r2SCAN+U gives Cr3(PO4)2 (P-1) a DOS effective mass md* of the conduction band of 11 m_e, a CB effective density of states at room temperature of 8.8e+20 cm^-3, an E(next same-spin CB) − E(lowest CB) of 0.03 eV, a hole eff. mass of 9.2 m_e, a density-of-states mass md* for holes of 7.5 m_e and an effective density of states for holes at room temperature of 5.2e+20 cm^-3.
r2SCAN+rVV10 gives FrI2F (P4/mmm) a DOS effective mass md* of the conduction band of 0.56 m_e, a CB effective density of states at room temperature of 1.1e+19 cm^-3, an energy separation between the two lowest conduction bands of 3.27 eV, a hole eff. mass of 1.4 m_e, a density-of-states mass md* for holes of 3.3 m_e and an effective density of states for holes at room temperature of 1.5e+20 cm^-3.
r2SCAN+rVV10 gives TiBa2Se5 (P21/c) a DOS effective mass md* of the conduction band of 9.4 m_e, a CB effective density of states at room temperature of 7.3e+20 cm^-3, an energy separation between the two lowest conduction bands of 0.00 eV, a hole eff. mass of 1.7 m_e, a density-of-states mass md* for holes of 4.1 m_e and an effective density of states for holes at room temperature of 2.1e+20 cm^-3.
DFT-r2SCAN predicts that KH2PO2 (potassium phosphinate) (C2/c) has a DOS effective mass md* of the conduction band of 1.8 m_e, a CB effective density of states at room temperature of 5.8e+19 cm^-3, an energy separation between the two lowest conduction bands of 0.63 eV, a hole eff. mass of 4.8 m_e, a density-of-states mass md* for holes of 8.0 m_e and an effective density of states for holes at room temperature of 5.7e+20 cm^-3.
DFT-r2SCAN gives Ag5SbS4Cl2 (Amm2) a DOS effective mass md* of the conduction band of 0.26 m_e, a CB effective density of states at room temperature of 3.4e+18 cm^-3, an energy separation between the two lowest conduction bands of 1.73 eV, a hole eff. mass of 2.1 m_e, a density-of-states mass md* for holes of 4.1 m_e and an effective density of states for holes at room temperature of 2.1e+20 cm^-3.
DFT-r2SCAN gives glaserite-type V2TmK3O8 a DOS effective mass md* of the conduction band of 2.9 m_e, a CB effective density of states at room temperature of 1.2e+20 cm^-3, an energy separation between the two lowest conduction bands of 0.00 eV, a hole eff. mass of 3.2 m_e, a density-of-states mass md* for holes of 9.2 m_e and an effective density of states for holes at room temperature of 7e+20 cm^-3.
DFT-r2SCAN gives InTl2KF6 (I4/m) a DOS effective mass md* of the conduction band of 1.0 m_e, a CB effective density of states at room temperature of 2.7e+19 cm^-3, an energy separation between the two lowest conduction bands of 0.76 eV, a hole eff. mass of 2.7 m_e, a density-of-states mass md* for holes of 4.6 m_e and an effective density of states for holes at room temperature of 2.5e+20 cm^-3.
r2SCAN+U predicts that CrCoCuO4 (P4122) has a DOS effective mass md* of the conduction band of 0.56 m_e, a CB effective density of states at room temperature of 1.1e+19 cm^-3, an E(next same-spin CB) − E(lowest CB) of 0.05 eV, a separation between the spin-up and spin-down conduction band minima of 2.54 eV, a hole eff. mass of 2.8 m_e and a density-of-states mass md* for holes of 2.8 m_e.
DFT-r2SCAN gives Hf2NpNa3N6 (C2/m) a DOS effective mass md* of the conduction band of 12 m_e, a CB effective density of states at room temperature of 1.1e+21 cm^-3, an energy separation between the two lowest conduction bands of 0.42 eV, a hole eff. mass of 2.3 m_e, a density-of-states mass md* for holes of 2.8 m_e and an effective density of states for holes at room temperature of 1.2e+20 cm^-3.
DFT-r2SCAN gives RbSrPO4 (P21/m) a DOS effective mass md* of the conduction band of 0.49 m_e, a CB effective density of states at room temperature of 8.6e+18 cm^-3, an energy separation between the two lowest conduction bands of 1.51 eV, a hole eff. mass of 15 m_e, a density-of-states mass md* for holes of 19 m_e and an effective density of states for holes at room temperature of 2e+21 cm^-3.
r2SCAN+rVV10 gives ZrS2Br12 (R-3m) a DOS effective mass md* of the conduction band of 0.44 m_e, a CB effective density of states at room temperature of 7.2e+18 cm^-3, an energy separation between the two lowest conduction bands of 0.12 eV, a hole eff. mass of 3.1 m_e, a density-of-states mass md* for holes of 3.6 m_e and an effective density of states for holes at room temperature of 1.7e+20 cm^-3.
DFT-r2SCAN gives Tl3SeO4F (P-43m) a DOS effective mass md* of the conduction band of 0.35 m_e, a CB effective density of states at room temperature of 5.2e+18 cm^-3, an energy separation between the two lowest conduction bands of 1.45 eV, a hole eff. mass of 1.3 m_e, a density-of-states mass md* for holes of 4.8 m_e and an effective density of states for holes at room temperature of 2.7e+20 cm^-3.
r2SCAN+rVV10 gives K3Tb3HfS8 (R-3m) a DOS effective mass md* of the conduction band of 0.67 m_e, a CB effective density of states at room temperature of 1.4e+19 cm^-3, an energy separation between the two lowest conduction bands of 0.25 eV, a hole eff. mass of 0.85 m_e, a density-of-states mass md* for holes of 1.9 m_e and an effective density of states for holes at room temperature of 6.7e+19 cm^-3.
DFT-r2SCAN predicts that Sr2BaO3 (Immm) has a DOS effective mass md* of the conduction band of 0.74 m_e, a CB effective density of states at room temperature of 1.6e+19 cm^-3, an energy separation between the two lowest conduction bands of 1.07 eV, a hole eff. mass of 0.99 m_e, a density-of-states mass md* for holes of 8.0 m_e and an effective density of states for holes at room temperature of 5.6e+20 cm^-3.
r2SCAN+rVV10 gives C2H12N6O6S2Zn (Fdd2) a DOS effective mass md* of the conduction band of 1.5 m_e, a CB effective density of states at room temperature of 4.8e+19 cm^-3, an energy separation between the two lowest conduction bands of 0.04 eV, a hole eff. mass of 16 m_e, a density-of-states mass md* for holes of 13 m_e and an effective density of states for holes at room temperature of 1.1e+21 cm^-3.
DFT-r2SCAN gives AgC3O4N (Pbca) a DOS effective mass md* of the conduction band of 9.7 m_e, a CB effective density of states at room temperature of 7.5e+20 cm^-3, an energy separation between the two lowest conduction bands of 0.00 eV, a hole eff. mass of 2.0 m_e, a density-of-states mass md* for holes of 2.2 m_e and an effective density of states for holes at room temperature of 7.9e+19 cm^-3.